When Sn₄AsTe₂Se in P2/m, #10 is calculated with r²SCAN+rVV10, the elastic constant C44 is 42.4 GPa, the elastic constant C55 is 39.5 GPa, the elastic constant C66 is 28.3 GPa, the elastic constant C15 is -15.6 GPa, the elastic constant C25 is 17.5 GPa and the elastic constant C35 is -0.5 GPa.
When Ag2TaF8 in C2/m is calculated with r²SCAN+rVV10, the ΔH_f is -2.49 eV atom⁻¹.